P-62m Pd2Si(11-21) on P-3m1 Ag2F(01-11) was studied in r²SCAN+rVV10, where its work of separation equals 1.80 J m⁻², its closest atomic contact across the interface equals 1.71 angstrom and its work function difference (Pd2Si minus Ag2F) equals 0.333 eV.
Within r²SCAN+rVV10, As2Se3(010) on WSe2(0001) is found to have a work of separation of 0.29 J m⁻², a closest atomic contact across the interface of 3.33 angstrom and a dipole potential step across the interface of 0.04 eV.
ScSi(001) on AlN(11-20), fit 2 was studied in r²SCAN+rVV10 (remark: this method failed a lab check: work of separation), where its work of separation equals 2.03 J m⁻².
monoclinic Al2O3(100) on NiO(100) was studied in r²SCAN+rVV10, where its work of separation equals 2.38 J m⁻², its closest atomic contact across the interface equals 1.94 angstrom and its dipole potential step across the interface equals 0.45 eV.
SrAl4O7(100) on SrSb2O6(11-20) was studied in r²SCAN+rVV10, where its work of separation equals 1.58 J m⁻², its closest atomic contact across the interface equals 1.83 angstrom and its dipole potential step across the interface equals -1.52 eV.
Within r²SCAN+rVV10, RbDyS2(10-11) on SnO2(100) is found to have a work of separation of 0.66 J m⁻², a closest atomic contact across the interface of 2.32 angstrom and a dipole potential step across the interface of -2.16 eV.
Pnma MoO3(100) on P21/m Zn3Mo2O9(001) was studied in r²SCAN+rVV10, where its work of separation equals 0.332 J m⁻², its closest atomic contact across the interface equals 2.53 angstrom and its dipole potential step across the interface equals 0.313 eV.
Within r²SCAN+rVV10, CaS(100) on NaInSe2(10-14) is found to have a work of separation of 0.927 J m⁻², a closest atomic contact across the interface of 2.77 angstrom and a dipole potential step across the interface of -0.959 eV.
Within r²SCAN+rVV10, K(111) on HfSe2(0001) (remark: this method failed a lab check: work of separation) is found to have a work of separation of 0.898 J m⁻².
CsH(100) on cubic La2O3(110) was studied in r²SCAN+rVV10, where its work of separation equals 0.595 J m⁻², its closest atomic contact across the interface equals 2.50 angstrom and its dipole potential step across the interface equals -0.586 eV.
Au(111) on Bi2O2Se(103) was studied in r²SCAN+rVV10 (remark: this method failed a lab check: work of separation), where its work of separation equals 0.961 J m⁻².
Ag(100) on hexagonal CdS(10-10) was studied in r²SCAN+rVV10 (remark: this method failed a lab check: work of separation), where its work of separation equals 0.961 J m⁻².